DFT results

HSE06 gives K₂SrOsO₅ in Immm a calculated band gap of 1.23 eV.
HSE06 predicts that Hf₃TaSiGe in Ama2 has a calculated band gap of 0.00 eV.